Simulation summary

Zn₂Ta (space group P6₃/mmc, hexagonal) / r2SCAN / cell volume (12 atoms): 174.5 Å³
In₂Sc₃YN₆ (space group P3m1, trigonal) / PET-OMat-S (machine-learned potential) / volume of the unit cell: 150.5 Å³ / number of formula units Z: 1
LiZnF3 (space group Pnma) / PBEsol / cell volume V (20 atoms): 205.2 Å³
gamma-cuprous iodide / LDA / volume of the unit cell: 209.4 Å³ / number of atoms in the cell: 8
Al3GaP2Sb2 (space group Pm) / PET-OMAD-S (machine-learned potential) / unit cell volume: 194.0 Å³ / number of formula units Z: 1 / volume per atom: 24.25 Å³
V₂FeO₄ (space group Fd-3m, cubic) / r2SCAN+rVV10 / volume of the unit cell (Z = 8): 583.0 Å³
Nb3Mo2C (space group P21/m) / r2SCAN / cell volume (Z = 12): 1097 Å³
GeSiO₄ (space group Cmmm, orthorhombic) / r2SCAN / unit cell volume: 102.5 Å³ / number of atoms in the cell: 12